Simulation summary

Formula & Space group & System & Theory & Lowest ω$_{opt}$(Γ) (< 0 if imaginary) [cm-1] \\
\hline
Al2NP & R3m & +1.5% biaxial strain in the (0001) plane & DFT-PBE & 151.9 \\
InGaO$_3$ & R3c, No. 161 & - & revPBE & 117.4 \\
Ru$_3$Cu & P$\bar{6}$m2, No. 187 & - & PET-OMAD-S (machine-learned potential) & 110.9 \\
Ta$_2$VWC$_2$ & P3m1, No. 156 & - & MACE-MPA-0 (machine-learned potential) & 62.26 \\